DFT results

monoclinic Sc$_{2}$GeO$_{5}$ (C2/c) by r²SCAN => magnetic moment 0.00 μB/formula unit
trigonal TeO$_{2}$ (tellurium dioxide) (P3$_{1}$21) by r²SCAN => magnetic moment 0.00 μB/formula unit